DFT results

tetragonal SnBeAg2S4 (I-4), electrons in the conduction band / r2SCAN+SOC / Seebeck coefficient (1e+18 cm⁻³ doping, 900 K) -456 uV/K / Seebeck coefficient (1e+19 cm⁻³ doping, 900 K) -264 uV/K / Seebeck coefficient (1e+20 cm⁻³ doping, 900 K) -116 uV/K
rhombohedral ZrSrN2 (R-3m), electrons in the conduction band / r2SCAN+SOC (remark: The undoped crystal's own electrons and holes change the coefficient by 10 μV/K or more up to 10¹⁸ per cm³ at 600 K and up to 10¹⁹ at 900 K, and the second set's often at heavier doping and lower temperature too. Those values hang on the gap, and on giving electrons and holes the same relaxation time. r2SCAN usually makes a gap too narrow. HSE06 gives these bands a gap of 1.15 eV) / Seebeck coefficient (1e+18 cm⁻³ doping, 900 K) -270 uV/K / Seebeck coefficient (1e+19 cm⁻³ doping, 900 K) -385 uV/K / Seebeck coefficient (1e+20 cm⁻³ doping, 900 K) -220 uV/K / Seebeck coefficient (1e+21 cm⁻³ doping, 900 K) -77 uV/K
rhombohedral CaSb2Te4 (R-3m), electrons in the conduction band / HSE06+SOC / Seebeck coefficient (1e+18 cm⁻³ doping, 900 K) -244 uV/K / Seebeck coefficient (1e+19 cm⁻³ doping, 900 K) -296 uV/K / Seebeck coefficient (1e+20 cm⁻³ doping, 900 K) -153 uV/K
Ba6SrZr(BO3)6 (R-3), holes / HSE06+SOC (remark: The holes are so heavy that they may hop rather than move in bands, which the calculation assumes) / Seebeck coefficient (1e+18 cm⁻³ doping, 900 K) 824 uV/K / Seebeck coefficient (1e+19 cm⁻³ doping, 900 K) 626 uV/K / Seebeck coefficient (1e+20 cm⁻³ doping, 900 K) 428 uV/K / Seebeck coefficient (1e+21 cm⁻³ doping, 900 K) 229 uV/K
Mg3Cu2Zn2P4 (P-3m1), holes / r2SCAN+SOC (remark: The undoped crystal's own electrons and holes change the coefficient by 10 μV/K or more up to 10²⁰ per cm³ at 300 K, up to 10²⁰ at 600 K and up to 10²⁰ at 900 K, and the second set's often at heavier doping and lower temperature too. Those values, of which some even have their sign reversed, hang on the overlap, and on giving electrons and holes the same relaxation time. r2SCAN can close a real gap. HSE06 gives these bands a gap of 0.13 eV) / Seebeck coefficient (1e+18 cm⁻³ doping, 900 K) -14 uV/K / Seebeck coefficient (1e+19 cm⁻³ doping, 900 K) -12 uV/K / Seebeck coefficient (1e+20 cm⁻³ doping, 900 K) 16 uV/K / Seebeck coefficient (1e+21 cm⁻³ doping, 900 K) 56 uV/K
monoclinic AgTeSe3 (C2/m), valence-band holes / HSE06+SOC / Seebeck coefficient (1e+18 cm⁻³ doping, 900 K) -89 uV/K / Seebeck coefficient (1e+19 cm⁻³ doping, 900 K) -58 uV/K / Seebeck coefficient (1e+20 cm⁻³ doping, 900 K) 150 uV/K / Seebeck coefficient (1e+21 cm⁻³ doping, 900 K) 55 uV/K
triclinic W2UNa2O10 (P-1), electrons in the conduction band / r2SCAN+SOC (remark: The electrons are so heavy that they may hop rather than move in bands, which the calculation assumes) / Seebeck coefficient (1e+18 cm⁻³ doping, 900 K) -775 uV/K / Seebeck coefficient (1e+19 cm⁻³ doping, 900 K) -577 uV/K / Seebeck coefficient (1e+20 cm⁻³ doping, 900 K) -378 uV/K / Seebeck coefficient (1e+21 cm⁻³ doping, 900 K) -172 uV/K
monoclinic Al4Y4O11 (Pm), valence-band holes / HSE06+SOC / Seebeck coefficient (1e+18 cm⁻³ doping, 900 K) 662 uV/K / Seebeck coefficient (1e+19 cm⁻³ doping, 900 K) 464 uV/K / Seebeck coefficient (1e+20 cm⁻³ doping, 900 K) 269 uV/K / Seebeck coefficient (1e+21 cm⁻³ doping, 900 K) 92 uV/K
triclinic RuP3 (P-1), valence-band holes / r2SCAN+SOC (remark: The undoped crystal's own electrons and holes change the coefficient by 10 μV/K or more up to 10¹⁸ per cm³ at 900 K, and the second set's often at heavier doping and lower temperature too. Those values hang on the gap, and on giving electrons and holes the same relaxation time. r2SCAN usually makes a gap too narrow. HSE06 gives these bands a gap of 1.91 eV) / Seebeck coefficient (1e+18 cm⁻³ doping, 900 K) 548 uV/K / Seebeck coefficient (1e+19 cm⁻³ doping, 900 K) 567 uV/K / Seebeck coefficient (1e+20 cm⁻³ doping, 900 K) 372 uV/K / Seebeck coefficient (1e+21 cm⁻³ doping, 900 K) 184 uV/K
tetragonal CdCs3H5 (I4/mcm), electrons in the conduction band / r2SCAN+SOC / Seebeck coefficient (1e+18 cm⁻³ doping, 900 K) -708 uV/K / Seebeck coefficient (1e+19 cm⁻³ doping, 900 K) -510 uV/K / Seebeck coefficient (1e+20 cm⁻³ doping, 900 K) -314 uV/K / Seebeck coefficient (1e+21 cm⁻³ doping, 900 K) -133 uV/K
CaAgBiF6 (P42nm), holes / HSE06+SOC (remark: The holes are so heavy that they may hop rather than move in bands, which the calculation assumes) / Seebeck coefficient (1e+18 cm⁻³ doping, 900 K) 825 uV/K / Seebeck coefficient (1e+19 cm⁻³ doping, 900 K) 627 uV/K / Seebeck coefficient (1e+20 cm⁻³ doping, 900 K) 428 uV/K / Seebeck coefficient (1e+21 cm⁻³ doping, 900 K) 225 uV/K
trigonal AlZnAgF6 (P-31c), valence-band holes / HSE06+SOC (remark: The holes are so heavy that they may hop rather than move in bands, which the calculation assumes) / Seebeck coefficient (1e+18 cm⁻³ doping, 900 K) 869 uV/K / Seebeck coefficient (1e+19 cm⁻³ doping, 900 K) 670 uV/K / Seebeck coefficient (1e+20 cm⁻³ doping, 900 K) 472 uV/K / Seebeck coefficient (1e+21 cm⁻³ doping, 900 K) 272 uV/K